OFR2 gives VMn3 (Immm, #71) a cell volume V (Z = 2) of 88.88 Å³ and a volume per atom of 11.11 Å³. r2SCAN meta-GGA predicts that TaMoB (Cmcm, #63) has a cell volume V (Z = 4) of 153.2 Å³.